Calculated properties

| Compound | Space group | Theory | Remark | Result |
|---|---|---|---|---|
| monoclinic Cu4Cs2O3 | C2/m | r2SCAN+rVV10 | - | total spin moment 0.00 μB/formula unit |
| LuLaCrGa6 | F-43m | GGA-PBE | another spin order may be lower | total magnetic moment per formula unit 1.84 μB |
| monoclinic VZrSe2 | P21/m | r²SCAN | - | magnetic moment 0.00 μB per formula unit |
| hexagonal Al3CdSb5 | P63/mmc | r2SCAN+rVV10 | - | magnetic moment 0.00 μB per formula unit |
| tetragonal TaRuSr2O6 | P4/mmm | GGA-PBE | - | total spin moment 0.91 μB/formula unit |
| orthorhombic FeRuCS | Pmn21 | GGA-PBEsol | another spin order may be lower | total spin moment 0.63 μB/formula unit |
| tetragonal RhRbCsCl4Br2 | I-4m2 | PBEsol+SOC | another spin order may be lower | M_tot per f.u. 0.80 μ_B |
| monoclinic Be3Ac4O9 | P21 | r²SCAN | - | magnetic moment per formula unit 0.00 μB |
| hexagonal AgSrAs | P63/mmc | r²SCAN | - | magnetic moment 0.00 μB/formula unit |
| CaY2S4 | Fd-3m | r²SCAN | - | net magnetic moment 0.00 μB/formula unit |
| TaIrAuAl | P4/nmm | r²SCAN | - | magnetic moment per formula unit 0.00 μB |
| KLiMnSe2 | I-4m2 | r²SCAN | - | net moment 0.00 μB/formula unit |
| monoclinic OsNa5O6 | C2/m | r2SCAN+rVV10 | - | net moment 0.00 μB/formula unit |
| orthorhombic NbVO4 | Cmmm | r²SCAN | other calculations of this phase find no net moment | magnetic moment 2.00 μB/formula unit |
| quadruple perovskite Mn7BiO12 | Cm | r2SCAN+U | - | M_tot 28.0 μB per formula unit |
| orthorhombic Al5IrNiCo2Ru | Amm2 | r²SCAN | another spin order may be lower | total magnetic moment per formula unit 0.75 μB |
| orthorhombic PuY4Se5 | Immm | r²SCAN | - | M_tot 0.00 μB per formula unit |
| trigonal Dy5CrB6O18 | P-3 | r²SCAN | 4f moments left out; the magnetic order is undecided | total spin moment 3.0 μB/formula unit |
| tetragonal Pt3RuMn4 | I4/mmm | GGA-PBE | - | magnetic moment 0.00 μB/formula unit |
| monoclinic RuAg3F7 | Cm | GGA-PBEsol | other calculations of this phase find no net moment | net moment per formula unit 2.00 μB |
| triclinic CrFe5Ni3Li6O15 | P-1 | HSE | the magnetic order is undecided | total spin moment 32.00 μB/formula unit |
| monoclinic Cd3LiRbS4 | Cm | r2SCANh | - | total spin moment 0.00 μB/formula unit |
| KCu2Se2 | I4/mmm | r²SCAN | - | magnetic moment per formula unit 0.00 μB |
| orthorhombic Nb2FeCdO7 | Ima2 | r²SCAN | - | total spin moment per formula unit 0.00 μB |
| trigonal zinc perrhenate | P-3m1 | r²SCAN | - | M_tot per f.u. 0.00 μ_B |
| orthorhombic La5Ge2Bi2 | Cmce | r2SCAN+rVV10 | - | total magnetic moment per formula unit 0.7 μB |
| tetragonal Ni3Ir | P4/mmm | GGA-PBEsol | another spin order may be lower | total magnetic moment 1.12 μB/formula unit |
| hexagonal Y2NaRbO4 | P63mc | r²SCAN | - | magnetic moment 0.00 μB per formula unit |
| hexagonal In4Mg2Te5 | P-6m2 | r2SCAN+rVV10 | - | net magnetic moment 0.00 μB per formula unit |
| Li2CuP | F-43m | r2SCAN+rVV10 | - | total magnetic moment 0.00 μB/formula unit |
| tetragonal Li17PO7 | I4mm | r²SCAN | - | net moment per formula unit 0.00 μB |
| UCu2Sn2 | P4/nmm | HSE12s | other calculations of this phase find no net moment | net magnetic moment 3.00 μB/formula unit |